First-principles data

## tetragonal Sc2CoAg (space group P4/mmm)
PET-OMat-S (machine-learned potential) results
remark: doubtful: it relaxed to a cell whose proportions differ from the given one's by over 8%
formation energy: -0.34 eV/atom